{"compound": "InMo4GeC2", "space_group": "No. 187", "system": "N substitutional on C (N_C), substituted fraction x = 1/8", "method": "MS2", "density of states within about 0.4 eV of the Fermi level [states/eV per atom]": 0.593}
{"compound": "InCuPt2", "space_group": "No. 123", "method": "DFT-r2SCAN", "formation energy [eV per atom]": -0.43}
{"compound": "Ga3AgY2", "space_group": "No. 156", "method": "DFT-r2SCAN", "field gradient Vzz (Ag) [×10²¹ V/m²]": 9.58, "field gradient's asymmetry (Ag)": 0.00}
{"compound": "UK2OS3", "space_group": "No. 71", "method": "r2SCAN+rVV10", "electron density of states mass [m_e]": 7.4, "effective density of conduction states at 300 K [per cm³]": 5e+20, "distance to the next conduction band [eV]": 0.00, "hole mass [m_e]": 1.4, "hole density of states mass [m_e]": 3.8, "effective density of valence states at 300 K [per cm³]": 1.9e+20}
{"compound": "ZnRb2GeS4", "space_group": "No. 70", "method": "r2SCAN+rVV10", "field gradient Vzz (Rb) [×10²¹ V/m²]": -2.91, "field gradient's asymmetry (Rb)": 0.84, "quadrupole coupling size (Rb) [MHz]": 9.39, "highest NQR line (Rb) [MHz]": 5.22, "field gradient Vzz (Zn) [×10²¹ V/m²]": -1.40, "field gradient's asymmetry (Zn)": 0.25}
{"compound": "CeLi2Rb2O4", "space_group": "No. 12", "method": "DFT-r2SCAN", "shear modulus [GPa]": 27.5, "Young's modulus [GPa]": 71.7, "Poisson ratio": 0.30, "density [g/cm³]": 4.70, "hydrostatic bulk modulus [GPa]": 58.3, "universal anisotropy index": 5.0}
{"compound": "AgMg2Sr", "space_group": "No. 63", "method": "PET-OMat-S (machine-learned potential)", "bulk modulus [GPa]": 29}
{"compound": "SnInCuSe4", "space_group": "No. 82", "method": "r2SCAN+rVV10", "magnetic moment [μB per atom]": 0.00}
{"compound": "LuOI", "space_group": "P4/nmm", "method": "r2SCAN+rVV10", "bulk modulus [GPa]": 40}
{"compound": "(213) PdAg2F4 surface", "space_group": "No. 139", "system": "outermost layer F (out of AgF2), subsurface AgF (out of AgF2) and Pd, from the bulk band edges", "method": "DFT-HSE06", "surface electron affinity [eV]": 4.35}
{"compound": "NaTlIn2Br8", "space_group": "R32", "method": "r2SCAN+rVV10", "calculated least direct gap with spin-orbit coupling [eV]": 3.28}
{"compound": "NaCl", "method": "r2SCANh", "calculated least direct gap [eV]": 6.68, "experiment": "band gap = 8.81 eV"}
{"compound": "ordered Ag2GeS2Te0.5Se0.5", "space_group": "No. 8", "system": "(001) plane strained biaxially by +1%", "method": "DFT-r2SCAN", "hole mass (harmonic mean over directions) [m_e]": 0.271, "energy relative to the unstrained cell [meV/atom]": 1.022, "mean in-plane stress, positive in tension [GPa]": 0.737}
{"compound": "Au6AgCu", "space_group": "No. 123", "method": "DFT-r2SCAN", "interband ε2 (0.5 eV)": 68, "interband ε2 (0.75 eV)": 17, "interband ε2 (1 eV)": 6.8, "interband ε2 (1.25 eV)": 3.4, "interband ε2 (1.5 eV)": 1.9, "interband ε2 (2 eV)": 2.9}
{"compound": "VMg3O4", "space_group": "No. 221", "system": "temperature: 300", "method": "Boltzmann equation in r2SCAN+U", "mean width of the phonons, as a share of their frequency, at 300 K by the Boltzmann equation in r2SCAN+U [%]": 0.68, "share of the lattice thermal conductivity that is tunnelling between modes at 300 K by the Boltzmann equation in r2SCAN+U [%]": 1.30}
{"compound": "Al3CuNi2Sc3", "space_group": "No. 189", "method": "DFT-r2SCAN", "interband ε2 (0.5 eV)": 23, "interband ε2 (0.75 eV)": 19, "interband ε2 (1 eV)": 41, "interband ε2 (1.25 eV)": 37, "interband ε2 (1.5 eV)": 26, "interband ε2 (2 eV)": 25}
{"compound": "wurtzite AlSb", "space_group": "No. 186", "method": "r2SCAN + SOC", "remark": "The undoped crystal's own electrons and holes change the coefficient by 10 μV/K or more up to 10¹⁸ per cm³ at 900 K, and the second set's often at heavier doping and lower temperature too. Those values hang on the gap, and on giving electrons and holes the same relaxation time. r2SCAN usually makes a gap too narrow. HSE06 gives these bands a gap of 1.42 eV", "undoped conductivity over relaxation time (a, 900 K) [×10¹⁸ per Ω m s]": 0.0096, "undoped conductivity over relaxation time (c, 900 K) [×10¹⁸ per Ω m s]": 0.0059}
{"compound": "Ca2SBr2", "space_group": "R-3m", "method": "DFT-r2SCAN", "magnetic moment [μB per atom]": 0.00}
{"compound": "RuLa2N3", "space_group": "No. 71", "method": "DFT-r2SCAN", "mean Bader charge (La) [e]": 1.85, "mean Bader charge (Ru) [e]": 0.84, "mean Bader charge (N) [e]": -1.51}
{"compound": "clinopyroxene MgGeO3", "space_group": "No. 15", "system": "native O interstitial (O_i)", "method": "r2SCAN with HSE06 band edges", "remark": "further charges may be stable", "unpaired electrons (charge +1)": 1, "unpaired electrons (charge 0)": 0.00, "unpaired electrons (charge -2)": 0.00}
{"compound": "RuOF", "space_group": "No. 92", "method": "DFT-r2SCAN", "quadrupole coupling size (O) [MHz]": 2.41, "highest NQR line (O) [MHz]": 0.662, "field gradient Vzz (F) [×10²¹ V/m²]": -12.8, "field gradient's asymmetry (F)": 0.17}
{"compound": "Fe8RhS8", "space_group": "Fmmm", "method": "DFT-r2SCAN", "mean Bader charge (Fe) [e]": 0.85, "mean Bader charge (Rh) [e]": 0.48, "mean Bader charge (S) [e]": -0.91}
{"compound": "Rh2Sn/Cd2SeTe (110) metal-semiconductor junction", "method": "r2SCAN with HSE06 band edges", "remark": "this method failed its lab check", "electron barrier [eV]": 0.07, "hole barrier [eV]": 1.02}
{"compound": "Hf5Ge3", "space_group": "No. 193", "method": "DFT-r2SCAN", "states at the Fermi level [per eV per atom]": 0.37}